When beryllium incorporated on the boron sublattice in tetragonal Cu2GaBS4 (space group I-4, tetragonal) is calculated with r2SCAN with HSE06 band edges, the number of unpaired electrons in the 0 charge state is 1 and the number of unpaired electrons in the -1 charge state is 0.00.